Simulation summary

Compound; Space group; System; Method; κ-weighted median phonon speed [km s⁻¹]; Median relaxation time of heat-carrying phonons [ps]
Li3RhH4; Cmcm; at 300 K; DFT (r2SCAN); 2.9; 4.6